Calculated properties

According to DFT-PBEsol, FeCo6Pt7 in C2/m (ε_biax = +2% in the (001) plane) has a V/N of 13.3 Å³ per atom. At the r2SCAN+rVV10 level, Sc5SbTe4 in R-3m shows a V/N of 25.3 Å³ per atom.